DFT results

Within r2SCAN meta-GGA, orthorhombic LaPdAu in Cmcm, no. 63 is found to have a volume-specific absorption cross-section σ_abs/V of a small sphere in H₂O (400–700 nm) of 18 μm²/μm³ and a volume-specific absorption cross-section σ_abs/V of a small sphere in H₂O (700–1350 nm) of 7.1 μm²/μm³.

Within r²SCAN+rVV10, monoclinic Sc₄SnSbTe₂ in P2/m, no. 10 is found to have a volume-specific absorption cross-section σ_abs/V of a small sphere in H₂O (400–700 nm) of 15 μm²/μm³ and a volume-specific absorption cross-section σ_abs/V of a small sphere in H₂O (700–1350 nm) of 6.4 μm²/μm³.

Within r2SCAN meta-GGA, alpha-Sr₂GeN₂ is found to have a volume-specific absorption cross-section σ_abs/V of a small sphere in H₂O (400–700 nm) of 5.0 μm²/μm³ and a volume-specific absorption cross-section σ_abs/V of a small sphere in H₂O (700–1350 nm) of 7.8 μm²/μm³.

Within r2SCAN meta-GGA, tetragonal Ca₂RhAu in P4/mmm, no. 123 is found to have a volume-specific absorption cross-section σ_abs/V of a small sphere in H₂O (400–700 nm) of 30 μm²/μm³ and a volume-specific absorption cross-section σ_abs/V of a small sphere in H₂O (700–1350 nm) of 4.7 μm²/μm³.

hexagonal Sc₄InGaC₂ in P-6m2, no. 187 was studied in r2SCAN meta-GGA, where its volume-specific absorption cross-section σ_abs/V of a small sphere in H₂O (400–700 nm) equals 21 μm²/μm³ and its volume-specific absorption cross-section σ_abs/V of a small sphere in H₂O (700–1350 nm) equals 5.8 μm²/μm³.

Hf5Sn3Ge in P63/mcm was studied in r2SCAN meta-GGA, where its volume-specific absorption cross-section σ_abs/V of a small sphere in H₂O (400–700 nm) equals 12 μm²/μm³ and its volume-specific absorption cross-section σ_abs/V of a small sphere in H₂O (700–1350 nm) equals 5.2 μm²/μm³.

tetragonal AuAs in P4₂/mmc, no. 131 was studied in r2SCAN meta-GGA, where its volume-specific absorption cross-section σ_abs/V of a small sphere in H₂O (400–700 nm) equals 21 μm²/μm³ and its volume-specific absorption cross-section σ_abs/V of a small sphere in H₂O (700–1350 nm) equals 4.3 μm²/μm³.

tetragonal SrCaRu₂Ge₂ in P4mm, no. 99 was studied in r2SCAN meta-GGA, where its volume-specific absorption cross-section σ_abs/V of a small sphere in H₂O (400–700 nm) equals 17 μm²/μm³ and its volume-specific absorption cross-section σ_abs/V of a small sphere in H₂O (700–1350 nm) equals 6.0 μm²/μm³.